| Crystal | Space group | System | Theory | Remark | Result |
|---|---|---|---|---|---|
| SrLa2Rh | R3m | - | r²SCAN | - | Bader partial charge averaged over La sites 0.86 e; Bader partial charge averaged over Rh sites -1.90 e |
| C<sub>19</sub>H<sub>11</sub>Cl<sub>2</sub>MnN<sub>3</sub> | P-1, no. 2 | - | r2SCAN+rVV10 | - | 1s orbital population per H atom (occupied states) 0.6; occupied H 1s band center relative to the valence band maximum -6.61 eV; 3p orbital population per Cl atom (occupied states) 5.7; occupied Cl 3p band center relative to the valence band maximum -2.43 eV |
| Ga2AlBN4 | P-42m | - | SOGGA | - | average volume per atom 9.5 A^3/atom |
| LaCuGa2 | Cmmm | - | r²SCAN | - | CIELAB lightness 76; a* coordinate in CIELAB color space -2; CIELAB yellow-blue coordinate b* 2; chroma in the CIE L*a*b* colour space 2 |
| InAsO4·H2O | P-1 | - | r²SCAN | - | H–O nearest-neighbor distance 0.98 Å; As–O nearest-neighbor distance 1.66 Å; In–O nearest-neighbor distance 2.09 Å |
| B11 AgZr | P4/nmm, no. 129 | (001) surface plane, top layer Ag, then Zr | r²SCAN | - | specific surface energy 1.30 J/m² |
| SrZn<sub>2</sub> | Imma, no. 74 | - | r²SCAN | - | plasma energy ħω_p along a 4.0 eV; plasma energy ħω_p in the b direction 3.4 eV; c-axis plasma frequency 3.8 eV |
| Au<sub>2</sub>BrI<sub>3</sub>Rb<sub>6</sub> | C2/m, no. 12 | - | r2SCAN+rVV10 | - | Rb–Br nearest-neighbor distance 3.45 Å; Rb–Au nearest-neighbor distance 3.47 Å; Rb–I nearest-neighbor distance 3.61 Å |
| Au<sub>2</sub>Mn<sub>2</sub>O<sub>5</sub> | P2<sub>1</sub>/m, no. 11 | - | r2SCAN+U | - | average volume per atom 12.3 A^3/atom |
| Ag<sub>2</sub>Mg<sub>3</sub>Y<sub>3</sub>Zn | P-62m, no. 189 | - | r²SCAN | - | real part of the dielectric function at 633 nm -11; imaginary permittivity ε″ at 633 nm 16 |
| Mo4CrAlN2 | P-6m2 | - | r2SCAN-L | - | DOS near E<sub>F</sub> (about ±0.2 eV) 0.961 states/eV per atom |
| amorphous SiO<sub>2</sub>-GeO<sub>2</sub>-ZnO-TiO<sub>2</sub> (25 mol% GeO<sub>2</sub>, 12 mol% ZnO and 7 mol% TiO<sub>2</sub>, balance SiO<sub>2</sub>) | - | - | r2SCAN+rVV10 | a learned potential made the glass | constant-volume specific heat (harmonic approximation, 100 K) 0.250 J g⁻¹ K⁻¹; constant-volume specific heat (harmonic approximation, 150 K) 0.370 J g⁻¹ K⁻¹; constant-volume specific heat (harmonic approximation, 200 K) 0.467 J g⁻¹ K⁻¹; constant-volume specific heat (harmonic approximation, 250 K) 0.548 J g⁻¹ K⁻¹; constant-volume specific heat (harmonic approximation, 300 K) 0.615 J g⁻¹ K⁻¹; constant-volume specific heat (harmonic approximation, 400 K) 0.714 J g⁻¹ K⁻¹ |